Computed values

- Ti3VGa2N2 (space group P3m1, no. 156): PBEsol+DMFT at 600 K, paramagnetic mass enhancement by DMFT 1.27, electronic heat capacity coefficient γ by DMFT, per formula unit 15.8 mJ/(mol K²), instantaneous local moment by DMFT 1.92 μB, lasting local moment by DMFT 0.40 μB, paramagnet's gap by DMFT 0.0 eV